r2SCAN gives Cs$_{3}$K(NO$_{3}$)$_{2}$ (P$\bar{3}$m1, #164) an electron mass (in the ab plane) of 30 m_e and an electron mass (along c) of 31 m_e. r2SCAN+rVV10 gives germanium monosulfide (GeS) (P6$_{3}$mc, #186) (at T = 600 K) a lattice thermal conductivity within one 100 nm grain (a) of 2.5 W/(m K), a lattice thermal conductivity within one 100 nm grain (b) of 2.5 W/(m K) and a lattice thermal conductivity within one 100 nm grain (c) of 0.65 W/(m K). HSE06 predicts that Ra2YMoO6 (Immm) has a sizes of the largest moments within atomic spheres (Mo) of 0.52 μB. r2SCAN gives the 119Sn Mössbauer spectrum of Ba3Zn4Sn2 (C2/m) an isomer shift against CaSnO3 or SnO2 (Sn) of 1.88 mm/s, a quadrupole splitting (Sn) of 0.47 mm/s, a field gradient Vzz (Sn) of -5.31 ×10²¹ V/m² and a field gradient's asymmetry (Sn) of 0.64. r2SCAN+rVV10 gives Mn$_{2}$Ga$_{2}$Se$_{5}$ (P$\bar{3}$m1, #164) (at T = 600 K) a lattice thermal conductivity of 1.5 W/(m K), an isotopically pure lattice thermal conductivity of 1.5 W/(m K), a lattice thermal conductivity in 100 nm grains of 1.2 W/(m K), a lattice thermal diffusivity of 0.81 mm²/s, an isochoric heat capacity of 1.79 MJ/(m³ K) and a heat capacity weighted anharmonic linewidth percent of frequency of 7.7. HSE06 predicts that InZrTe (I4/mmm, #139) has a calculated band gap with spin-orbit coupling of 0.00 eV. r2SCAN+rVV10 predicts that Sn-119 Mossbauer data on Cs$_{2}$ZnSn$_{3}$Se$_{8}$ (P2$_{1}$2$_{1}$2$_{1}$, #19) has a mean isomer shift against CaSnO3 or SnO2 of 1.59 mm/s. HSE06 gives AlCrV2O6 (Ibca) a net moment of 0.0 μB/atom. r2SCAN+U gives CoThF6 (R-3) a site moments (Co) of 2.65 μB. r2SCAN+rVV10 gives super-Cmcm indium antimonide (at T = 300 K) a frequency below which heat is carried (50%) of 46 cm-1 and a frequency below which heat is carried (90%) of 91 cm-1. r2SCAN predicts that Ni$_{6}$CuGa$_{3}$ (P2$_{1}$/m, #11) has a states at the Fermi level of 0.52 per eV per atom. r2SCAN+U gives La2CoHfO6 (P21/c) a volume of 13 Å³/atom. r2SCAN gives Mg$_{3}$Ni$_{2}$PtIn$_{3}$ (P$\bar{6}$2m, #189) a colour CIELAB (L*) of 79, a colour CIELAB (a*) of 2, a colour CIELAB (b*) of -2 and a colour CIELAB (C*) of 3. r2SCAN predicts that zinc thioaluminate (ZnAl$_{2}$S$_{4}$) (P2$_{1}$, #4) has a shear modulus of 13 GPa and a Young's modulus of 32 GPa. r2SCAN predicts that LaWO$_{4}$ (Cmmm, #65) has a volume of 14 Å³/atom. r2SCAN+rVV10 predicts that Eu$_{3}$As$_{2}$S$_{8}$ (R$\bar{3}$c, #167) (at T = 300 K) has a lattice thermal conductivity (a) of 0.31 W/(m K), a lattice thermal conductivity (b) of 0.31 W/(m K) and a lattice thermal conductivity (c) of 0.63 W/(m K).